Computed values

Compound & Space group & Method & Remark & Result \\
\hline
yttrium gold fluoride (YAu$_3$F$_6$) & P$\bar{3}$1m & r²SCAN & - & unit cell volume (Z = 1) 173.9 Å³ \\
CaYZn & I4mm & rMS-RPBEl & - & unit cell volume (6 atoms) 176.2 Å³ \\
niobium tungsten vanadium oxide (Nb$_2$WVO$_8$) & P2/m & SevenNet-l3i5 (machine-learned potential) & doubtful: it relaxed to a cell whose proportions differ from the given one's by over 8% & unit-cell volume (Z = 1) 145.7 Å³ \\
tetragonal LaOCl & P4/nmm & GGA-PBE & - & unit cell volume 119.1 Å³; number of atoms in the cell 6; volume per atom 19.85 Å³ \\
cesium strontium tin chloride (Cs$_2$SrSnCl$_6$) & P4/mmm & GGA-PBE & - & cell volume V (10 atoms) 367.1 Å³ \\
AlIn$_3$As$_3$P & Pmm2 & r²SCAN & - & unit cell volume 209.7 Å³; number of formula units Z 1 \\
intermetallic YAg$_2$Zn$_2$ & I4/mmm & PET-OMat-S (machine-learned potential) & - & unit cell volume 197.2 Å³; number of atoms in the cell 10 \\
cesium rubidium hafnium chloride (CsRbHfCl$_6$) & F$\bar{4}$3m & MACE-MPA-0 (machine-learned potential) & - & volume of the conventional unit cell 1195 Å³; number of atoms in the cell 36; volume per atom 33.20 Å³ \\
Ti2SnS4Te2 & Cm & rVV10 & - & volume of the conventional unit cell (18 atoms) 450.7 Å³; volume per atom 25.04 Å³ \\
barium platinum oxide (Ba$_4$Pt$_3$O$_9$) & P1 & r²SCAN & - & unit cell volume 765.1 Å³; number of formula units Z 3 \\
palladium telluride (PdTe$_2$) & Pa$\bar{3}$ & PET-OMat-S (machine-learned potential) & - & volume of the unit cell 299.2 Å³; number of formula units Z 4; volume per atom 24.94 Å³ \\
PaCm2O6 & Immm & r²SCAN & - & cell volume V (18 atoms) 241.0 Å³ \\
GeAsSe & Pnna & r²SCAN & - & volume of the unit cell (Z = 8) 649.2 Å³ \\
magnesium zinc oxide (Mg$_3$ZnO$_4$) & P4/mmm & rigid-ion Morse (force field) & - & unit cell volume (8 atoms) 75.28 Å³ \\
indium telluride (InTe) & Fm$\bar{3}$m & LAK & - & volume of the conventional unit cell 260.6 Å³; number of atoms in the cell 8; volume per atom 32.57 Å³ \\
silver cadmium aluminum telluride (AgCd$_2$AlTe$_4$) & I$\bar{4}$2m & LDA & - & unit cell volume 500.4 Å³; number of formula units Z 2 \\
Ga$_2$InBP$_4$ & R3m & GFN1-xTB (tight binding) & - & unit cell volume (hexagonal axes, Z = 3) 497.0 Å³; volume per atom 20.71 Å³ \\
SO$_2$ & Ama2 & GGA-PBEsol & doubtful & volume of the unit cell 174.1 Å³; number of formula units Z 4; volume per atom 14.51 Å³ \\
intermetallic W$_3$Ni$_2$ & I4/mmm & GGA-PBE & - & unit cell volume 140.2 Å³; number of formula units Z 2 \\
TiGe$_3$O$_8$ & Immm & rigid-ion Morse (force field) & - & cell volume 231.9 Å³; number of formula units Z 2 \\
LaBe$_2$N$_2$Cl & P$\bar{6}$m2 & MS2 & - & volume of the unit cell (Z = 1) 76.04 Å³ \\
Zn$_4$P$_2$IBr & I$\bar{4}$ & GGA-PBEsol & - & unit cell volume 383.3 Å³; number of formula units Z 2 \\
In$_4$P$_2$AsSb & I$\bar{4}$2m & GGA-PBEsol & - & cell volume (16 atoms) 451.4 Å³ \\
intermetallic Ba$_4$NiZn & F$\bar{4}$3m & GGA-PBE & - & unit-cell volume (96 atoms) 3680 Å³ \\
vanadium manganese phosphide (VMnP) & P4/nmm & GGA-PBE & - & unit cell volume 73.28 Å³; number of formula units Z 2 \\
nickel iron hafnium oxide (NiFeHfO$_5$) & Pna2$_1$ & r2SCAN+U & - & volume of the unit cell (Z = 8) 702.1 Å³; volume per atom 10.97 Å³ \\
trigonal Se & P3$_1$21 & PBEsol+D3(BJ) & doubtful: it relaxed to a cell whose proportions differ from the given one's by over 8% & volume of the conventional unit cell (3 atoms) 66.81 Å³ \\
K$_3$NaN$_4$O$_{12}$ & R3 & r2SCANh & - & conventional cell volume (hexagonal axes) 1744 Å³; number of formula units Z 6 \\
intermetallic Ca$_7$Rh$_2$Au$_2$ & Imm2 & r²SCAN & - & cell volume 583.4 Å³; number of formula units Z 2 \\
TlI$_3$O$_9$ & R$\bar{3}$ & r2SCAN+rVV10 & - & unit cell volume (hexagonal axes) 1184 Å³; number of atoms in the cell 78 \\
Ir$_2$GeSi$_2$ & I4/mmm & GGA-PBEsol & - & volume of the unit cell 158.0 Å³; number of atoms in the cell 10 \\
intermetallic LaIn$_3$ & P6$_3$/mmc & r²SCAN & - & unit cell volume (Z = 2) 217.0 Å³; volume per atom 27.12 Å³ \\